According to rev-vdW-DF2, Ta4AlC3 in P63/mmc has an E_f of -0.64 eV per atom.
According to r2SCAN+rVV10, C12H14Cl2 in P21/c has an E_f of -0.09 eV per atom.
According to r2SCAN, CaSr3O4 in Cmmm has an E_f of -3.01 eV per atom.
According to r2SCAN+rVV10, ZrMnCs2S4 in Fddd has an E_f of -1.54 eV per atom.